{"formula": "Ga2Fe6C", "sg": "P4/mmm", "xc": "DFT-r2SCAN", "E above hull [meV/atom]": 105, "cohesive energy of the solid [eV per atom]": 4.59, "N(E_F) [per eV per atom]": 0.50, "γ_band [mJ/(mol K²)]": 10.53, "density [g cm⁻³]": 7.72}
{"formula": "SnCuOS", "sg": "P4/nmm", "xc": "PBEsol+DMFT", "coefficient of the T-linear term in the electronic heat capacity [mJ/(mol K²)]": 5.412}